With mBEEF, we obtain for Cd3MgO4 (space group Pmmm) (cell parameters taken from Ca3MgO4) a computed band gap of 0.39 eV.
Calculations on In6NP2As3 (space group P3m1) (-1% (0001) biaxial strain) with GGA-PBEsol yield a computed band gap of 0.00 eV.
Calculations on a random solid solution of CuIn0.875Ga0.125Se2 (space group I-42d) with HSE06 yield a computed band gap of 0.82 eV.
With HSE06, we obtain for CaPd2P2 (space group P4/mmm) a computed band gap of 0.00 eV. When CaPd2P2 (ThCr2Si2 type, I4/mmm) is measured, the band gap is 0 eV (a metal, no gap).
With HSE06, we obtain for LaScS3 (space group Pnma) a computed band gap of 2.79 eV.
Calculations on LiSmW2O8 (space group P-1) with HSE06 (remark: 4f levels left out) yield a computed band gap of 4.97 eV.
With HSE06, we obtain for Ag4OBrI (space group I4mm) (cell parameters taken from Na4OBrI) a computed band gap of 0.86 eV.
With HSE06, we obtain for Mg5Zn3S8 (space group Pm) a computed band gap of 3.96 eV.
Calculations on SbSeCl (space group Pnma) with HSE06 yield a computed band gap of 2.14 eV.
With r²SCAN, we obtain for YRhTiO5 (space group Pbam) a computed band gap of 0.64 eV.
Calculations on Lu3Zr2N4 (space group P-3m1) with LAK yield a computed band gap of 0.00 eV.
With HSE06, we obtain for Cs2PtI4Br2 (space group I4/mmm) a computed band gap of 1.06 eV.
With HSE06, we obtain for Mg2AuAg (space group P4/mmm) a computed band gap of 0.00 eV.
Calculations on La2YPt9 (space group R-3m) with r²SCAN yield a computed band gap of 0.00 eV.
With r²SCAN, we obtain for cryolite-type Na3FeF6 a computed band gap of 2.88 eV.
Calculations on Lu7YO12 (space group I2_12_12_1) with HSE06 yield a computed band gap of 5.36 eV.
Calculations on FeSnF4 (space group P2_1/c) with HSE06 yield a computed band gap of 2.93 eV.
Calculations on FrGaHP3O10 (space group C2) with HSE06 yield a computed band gap of 6.76 eV.
With HSE06, we obtain for LiCdZnF6 (space group P4_2nm) a computed band gap of 0.00 eV.
Calculations on Fr2TlInCl6 (space group Fm-3m) with HSE06 yield a computed band gap of 3.28 eV.
Calculations on GeC (space group P3m1) (at 6 GPa) with HISS yield a computed band gap of 3.22 eV.
Calculations on rock-salt YbS (space group Fm-3m) with HSEsol yield a computed band gap of 0.77 eV. As measured, it has an optical gap of 0.98 eV (optical spectroscopy).
Calculations on MnZnB (space group Cmmm) with HSE06 (remark: doubtful: it relaxed to a cell whose proportions differ from the given one's by over 8%) yield a computed band gap of 0.00 eV.
Calculations on CsRb2AgF4 (space group Cmcm) with HSE06 yield a computed band gap of 4.68 eV.
Calculations on PbHf3O8 (space group Immm) with G0W0 with spin-orbit coupling yield a computed band gap of 3.46 eV.
With HSE06, we obtain for BaLaCd2Sn2 (space group P-3m1) a computed band gap of 0.00 eV.
Calculations on ErAlO3 (space group Pnma) with HSE06 (remark: 4f levels left out) yield a computed band gap of 7.76 eV.
With r²SCAN+rVV10, we obtain for Ba3La3MgTe8 (space group R-3m) a computed band gap of 0.00 eV.
Calculations on Ge3As4 (space group Fd-3m) with HSE06 yield a computed band gap of 0.00 eV.
With HSE06, we obtain for Mg2Cd8Sb3As17 (space group C2) a computed band gap of 1.07 eV.
With r²SCAN, we obtain for Ti4TaNbP2 (space group Amm2) a computed band gap of 0.00 eV.
With HSE06, we obtain for Na3TlCl4 (space group Pmmm) a computed band gap of 3.70 eV.